formula, space group, case, method, remark, result
Sr3In(BO3)3, "R-3, #148", p-type conduction, HSE06 with spin–orbit coupling, "The holes are so heavy that they may hop rather than move in bands, which the calculation assumes", largest ratio of power factor to scattering time at 300 K 9.2 ×10¹⁰ W/(m K² s); largest ratio of power factor to scattering time at 600 K 8.9 ×10¹⁰ W/(m K² s); largest ratio of power factor to scattering time at 900 K 7.9 ×10¹⁰ W/(m K² s)
MgGeP2, "P-4m2, #115", free carriers (electrons), HSE06 with spin–orbit coupling, -, largest ratio of power factor to scattering time at 300 K 5.8 ×10¹⁰ W/(m K² s); largest ratio of power factor to scattering time at 600 K 23 ×10¹⁰ W/(m K² s); largest ratio of power factor to scattering time at 900 K 56 ×10¹⁰ W/(m K² s)
Ba2GeTe2S2, "P21/m, #11", p-type conduction, HSE06 with spin–orbit coupling, -, largest ratio of power factor to scattering time at 300 K 3.3 ×10¹⁰ W/(m K² s); largest ratio of power factor to scattering time at 600 K 8.6 ×10¹⁰ W/(m K² s); largest ratio of power factor to scattering time at 900 K 13 ×10¹⁰ W/(m K² s)
NaCl·2H2O, P21/c, holes, r2SCAN with spin–orbit coupling, "The holes are so heavy that they may hop rather than move in bands, which the calculation assumes", largest ratio of power factor to scattering time at 300 K 4.2 ×10¹⁰ W/(m K² s); largest ratio of power factor to scattering time at 600 K 4.4 ×10¹⁰ W/(m K² s); largest ratio of power factor to scattering time at 900 K 4.4 ×10¹⁰ W/(m K² s)
TiNbSbO6, "P-1, #2", free carriers (electrons), HSE06 with spin–orbit coupling, -, largest ratio of power factor to scattering time at 300 K 27 ×10¹⁰ W/(m K² s); largest ratio of power factor to scattering time at 600 K 34 ×10¹⁰ W/(m K² s); largest ratio of power factor to scattering time at 900 K 34 ×10¹⁰ W/(m K² s)
arsenopyrite-type RhSb2, -, p-type conduction, HSE06 with spin–orbit coupling, -, highest power factor normalised by the relaxation time at 300 K with a Seebeck coefficient of magnitude no less than 100 microvolts per K 11 ×10¹⁰ W/(m K² s); highest power factor normalised by the relaxation time at 600 K with a Seebeck coefficient of magnitude no less than 100 microvolts per K 42 ×10¹⁰ W/(m K² s)
La2MgSnO6, R-3, holes, HSE06 with spin–orbit coupling, -, largest ratio of power factor to scattering time at 300 K 40 ×10¹⁰ W/(m K² s); largest ratio of power factor to scattering time at 600 K 55 ×10¹⁰ W/(m K² s); largest ratio of power factor to scattering time at 900 K 62 ×10¹⁰ W/(m K² s)
AgIn3P2Te2, P-4m2, electrons, r2SCAN with spin–orbit coupling, "The undoped crystal's own electrons and holes change the coefficient by 10 μV/K or more up to 10¹⁸ per cm³ at 600 K and up to 10¹⁹ at 900 K, and the second set's often at heavier doping and lower temperature too. Those values hang on the gap, and on giving electrons and holes the same relaxation time. r2SCAN usually makes a gap too narrow. HSE06 gives these bands a gap of 0.60 eV", highest power factor normalised by the relaxation time at 300 K with a Seebeck coefficient of magnitude no less than 100 microvolts per K 0.84 ×10¹⁰ W/(m K² s); highest power factor normalised by the relaxation time at 600 K with a Seebeck coefficient of magnitude no less than 100 microvolts per K 2.4 ×10¹⁰ W/(m K² s)